{"compound": "Mg₂Pt₃O₈", "space_group": "C2/m", "system": "conduction electrons", "method": "r2SCAN with spin–orbit coupling", "peak relaxation-time-normalized power factor at 300 K [×10¹⁰ W/(m K² s)]": 26, "peak relaxation-time-normalized power factor at 600 K [×10¹⁰ W/(m K² s)]": 41, "peak relaxation-time-normalized power factor at 900 K [×10¹⁰ W/(m K² s)]": 43}
{"compound": "LiCrS₂", "space_group": "P6₃mc", "experiment": "LiCrS2 (ordered NiAs type, P-3m1): density = 3.26 g/cm³ (X-ray density, X-ray diffraction)", "method": "DFT-r2SCAN", "ρ [g/cm³]": 3.24, "signed distance to the hull of all other phases (positive above) [meV per atom]": 5, "cohesive energy of the solid [eV atom⁻¹]": 4.04}
{"compound": "EuPuF₆", "space_group": "R3̄m", "method": "r2SCAN+U", "electronic density of states at the Fermi level N(EF) [per eV per atom]": 1.02}
{"compound": "GaAlN₂", "space_group": "P3m1", "system": "temperature: 300", "method": "Boltzmann equation in PET-MAD, on a structure that the potential relaxed and DFT didn't", "coherence fraction κC/κL at 300 K (MLIP, BTE) [%]": 0.10, "MLIP-BTE ratio of four-phonon to total scattering for heat-conducting modes at T = 300 K [%]": 2.9, "Λ50 at 300 K (phonon BTE, MLIP) [nm]": 198.2, "κph(300 K) along a from Boltzmann transport with a machine-learned force field [W/(m K)]": 148.56, "κL along b at 300 K (BTE, MLIP) [W/(m K)]": 148.56, "MLIP-based BTE lattice thermal conductivity along c at 300 K [W/(m K)]": 72.76}
{"compound": "Ti6InSn", "space_group": "Pm-3", "method": "DFT-PBEsol", "V/N [Å³ per atom]": 17.4}
{"compound": "Cu₂HfTeSe₂", "space_group": "C2/m", "method": "DFT-r2SCAN", "bandgap (r2SCAN, SOC not included) [eV]": 0.30}
{"compound": "Ta₂Pd₈Al", "space_group": "Immm", "method": "DFT-r2SCAN", "small-sphere absorption in water over the 400–700 nm range [μm²/μm³]": 8.8, "small-sphere absorption in water over the 700–1350 nm range [μm²/μm³]": 3.8}
{"compound": "NiCu4Au5", "space_group": "P4/mmm", "method": "DFT-r2SCAN", "Fermi-level density of states g(EF) in the presence of SOC [per eV per atom]": 0.36}
{"compound": "CoTaTe2", "space_group": "P21/c", "method": "r2SCAN+rVV10", "450 nm reflectance [%]": 43, "550 nm reflectance [%]": 41, "633 nm reflectance [%]": 43, "650 nm reflectance [%]": 42}
{"compound": "Cs₃(B₁₂H₁₂)Cl", "space_group": "R3̄m", "system": "conduction electrons", "method": "HSE06 with spin–orbit coupling", "thermoelectric power at 900 K and a carrier density of 1e+18 cm⁻³ [μV/K]": -552, "thermoelectric power at 900 K and a carrier density of 1e+19 cm⁻³ [μV/K]": -357, "thermoelectric power at 900 K and a carrier density of 1e+20 cm⁻³ [μV/K]": -185, "thermoelectric power at 900 K and a carrier density of 1e+21 cm⁻³ [μV/K]": -82}
{"compound": "CuBS₂", "space_group": "P2₁", "method": "DFT-r2SCAN", "heat capacity per unit mass at constant volume and 298 K [J g⁻¹ K⁻¹]": 0.570}
{"compound": "W₃CrB₂", "space_group": "Fmm2", "method": "DFT-r2SCAN", "size of the spin moment per chromium atom with spin-orbit interaction included [μ_B]": 1.64, "net μ_spin (SOC) [μB per formula unit]": 1.59}